First-principles data

r²SCAN + SOC gives BiCuSF$_{2}$ (Cmcm) an intrinsic Seebeck coefficient at 900 K with DOS scattering of -867 μV/K. r²SCAN+rVV10 predicts that hexagonal RhTe(10$\bar{1}$1) deposited on orthorhombic Nb$_{2}$C(100) has an ideal work of separation of 3.22 J/m^2, a shortest distance across the interface of 2.06 Å and a work function difference (RhTe minus Nb$_{2}$C) of 1.22 eV.